Computed values

r2SCAN+rVV10 run on Au2Bi2Sb (space group R-3m) finished: imaginary dielectric function ε2 (interband only) at 3 eV = 4.5, imaginary dielectric function ε2 (interband only) at 5 eV = 2.6